Simulation summary

cubic ScSe8Y6 (space group Fm-3m)
functional: r²SCAN
electron-phonon resistivity at 300 K: 38.0 μΩ-cm

hexagonal FeGe (space group P6/mmm)
functional: r²SCAN
rigidity modulus: 65 GPa
Young's modulus: 165 GPa

monoclinic PdSi3Y3 (space group C2/m)
functional: r²SCAN
second-order elastic constant C44: 75.9 GPa
second-order elastic constant C55: 62.7 GPa
second-order elastic constant C66: 73.2 GPa
second-order elastic constant C15: -2.7 GPa
second-order elastic constant C25: 4.1 GPa
second-order elastic constant C35: 6.8 GPa

orthorhombic Fe7Pt (space group Pmmm)
functional: PET-OMat-S (machine-learned potential)
lowest optical-branch frequency at the BZ center (negative for an imaginary mode): 71.49 cm-1

orthorhombic As6Co4Ga6IrMnO18Sr12 (space group C222)
functional: r²SCAN
total magnetic moment per atom: 0.00 μ_B/atom

TbBi2O4I (space group P4/mmm), at 300 K
functional: r²SCAN
κ_lat: 5.8 W/m-K
κ_lat without phonon-isotope scattering: 5.8 W/m-K
lattice thermal conductivity at a grain size of 100 nm: 4.3 W/m-K
thermal diffusivity of the lattice: 3.0 mm²/s
isochoric heat capacity per unit volume: 1.93 MJ/(m³ K)
heat-capacity-weighted anharmonic linewidth (% of frequency): 2.9

orthorhombic LaNiPdY (space group Amm2)
functional: r²SCAN
second-order elastic constant C11: 99.4 GPa
second-order elastic constant C12: 63.2 GPa
second-order elastic constant C13: 69.2 GPa
second-order elastic constant C22: 95.6 GPa
second-order elastic constant C23: 57.4 GPa
second-order elastic constant C33: 100 GPa

tetragonal CdHgTe2 (space group P-4m2), (001) surface
functional: r²SCAN
VBM depth below vacuum: 5.46 eV

monoclinic Cl8Sr3Tl2 (space group C2/m)
functional: r2SCAN+rVV10
effective mass of holes in the a direction: 1.6 m0
effective hole mass along the ab-plane normal: 5.0 m0
b-axis hole effective mass: 5.5 m0

monoclinic Ga2O3 (space group Cc)
functional: HSE
theoretical minimum direct band gap: 3.93 eV
expt.: Ga2O3 (β, C2/m): smallest direct gap = 4.9 eV (ARPES)

Hf4CuInC2 (space group P-6m2)
functional: r²SCAN
λ_dip (reflectance): 540 nm
minimum reflectance of the dip: 37 %

rhombohedral In4Se8Sn (space group R3m)
functional: r²SCAN
cell parameter a: 7.963 Å
c-axis lattice parameter: 19.47 Å
volumetric mass density: 5.637 g/cm^3
average nearest-neighbor distance ⟨dNN⟩: 2.648 Å

V2Ni3Ge (space group P63/mmc)
functional: r²SCAN
second-order elastic constant C11: 340 GPa
second-order elastic constant C12: 108 GPa
second-order elastic constant C13: 132 GPa
second-order elastic constant C33: 379 GPa
second-order elastic constant C44: 87.1 GPa

P4/nmm InBi(001) on Aea2 Si2CN4(100)
functional: r2SCAN+rVV10
shortest distance across the interface: 2.52 Å
interface dipole: -0.655 eV

tetragonal Hg2La3 (space group I4/mmm)
functional: HSE
theoretical bandgap: 0.00 eV

monoclinic Cl3SZr (space group P2/c)
functional: r2SCAN+rVV10
theoretical bandgap: 1.91 eV

WMoSe4 (space group P-3m1), Mo vacancy, in the growth that favours it most
functional: r2SCAN+rVV10 with HSE06 band edges
remark: further charges may be stable
formation energy (EF = Eg/2): 3.31 eV

monoclinic CdIn2Te2 (space group P21/m)
functional: N12-SX
theoretical bandgap: 0.00 eV

cubic Ag3As6Si5 (space group I-43m), neutral Va_Ag center
functional: r2SCAN+rVV10
net moment change per monovacancy (ΔM_vac): 0.00 μB

rhombohedral Ca5Mg2 (space group R-3m)
functional: r²SCAN
second-order elastic constant C11: 45.5 GPa
second-order elastic constant C12: 12.6 GPa
second-order elastic constant C13: 6.5 GPa
second-order elastic constant C33: 52.2 GPa
second-order elastic constant C44: 8.7 GPa
second-order elastic constant C14: 6.6 GPa

orthorhombic CaCu2O4 (space group Pmna)
functional: r²SCAN
Cu quadrupolar coupling magnitude: 50.7 MHz
highest zero-field quadrupole resonance frequency of the Cu nuclei: 25.3 MHz

Sc2ZrGa9 (space group P4/mmm)
functional: r²SCAN
Sc 3d orbital occupancy per atom: 2.1
Sc 3d-band center vs. EF (occupied states): -2.37 eV
Zr 4d orbital occupancy per atom: 3.3
Zr 4d-band center vs. EF (occupied states): -2.80 eV
Ga 4s orbital occupancy per atom: 1.1
Ga 4s-band center vs. EF (occupied states): -6.56 eV

C17H12O5 (space group P21)
functional: r2SCAN+rVV10 shifted to the HSE06 gap
589 nm refractive index along an indicatrix axis inclined at 48° to a: 1.65
refractive index along the b axis at 589 nm: 2.10
refractive index at 589 nm at 30° to the c axis: 2.16

UFe4C4 (space group I4/m)
functional: optB88-vdW
near-Fermi-level density of states (DOS, window half-width ≈ 0.2 eV): 0.981 states/eV per atom
spin polarisation in the vicinity of the Fermi level: 30.10 %
largest atomic spin magnetic moment: 1.023 μB